DFT results

NiCuZnAl intermetallic (P4mm) | r²SCAN | reflectance (450 nm): 46 % | reflectance (550 nm): 39 % | reflectance (633 nm): 58 % | reflectance (650 nm): 61 %
Pd4ZnIn3 (P4/mmm) | r²SCAN | reflectance (450 nm): 39 % | reflectance (550 nm): 41 % | reflectance (633 nm): 68 % | reflectance (650 nm): 74 %
titanium niobium gold carbide Ti3NbAu2C2 (P3m1) | r²SCAN | reflectance (450 nm): 48 % | reflectance (550 nm): 48 % | reflectance (633 nm): 49 % | reflectance (650 nm): 51 %
Ba2Zn3In intermetallic (Fmmm) | r²SCAN | reflectance (450 nm): 35 % | reflectance (550 nm): 47 % | reflectance (633 nm): 59 % | reflectance (650 nm): 60 %
CuSi (Pnma) | r²SCAN | reflectance (450 nm): 65 % | reflectance (550 nm): 63 % | reflectance (633 nm): 58 % | reflectance (650 nm): 57 %
Zn4Ga4Al3 intermetallic (P-1) | r²SCAN | reflectance (450 nm): 85 % | reflectance (550 nm): 84 % | reflectance (633 nm): 81 % | reflectance (650 nm): 81 %
calcium yttrium silicide CaYSi4 (Immm) | r²SCAN | reflectance (450 nm): 51 % | reflectance (550 nm): 61 % | reflectance (633 nm): 68 % | reflectance (650 nm): 69 %
CoPt (P4/nmm) | r²SCAN | reflectance (450 nm): 63 % | reflectance (550 nm): 70 % | reflectance (633 nm): 72 % | reflectance (650 nm): 72 %
NaEuPt2P2 (P63/mmc) | r²SCAN | reflectance (450 nm): 49 % | reflectance (550 nm): 51 % | reflectance (633 nm): 52 % | reflectance (650 nm): 51 %
PtAuZn2 intermetallic (Pmmm) | r²SCAN | reflectance (450 nm): 46 % | reflectance (550 nm): 57 % | reflectance (633 nm): 64 % | reflectance (650 nm): 66 %
9R Li | r²SCAN | reflectance (450 nm): 94 % | reflectance (550 nm): 94 % | reflectance (633 nm): 94 % | reflectance (650 nm): 93 %
Ca2PtIn8 (P4/mmm) | r²SCAN | reflectance (450 nm): 72 % | reflectance (550 nm): 74 % | reflectance (633 nm): 76 % | reflectance (650 nm): 76 %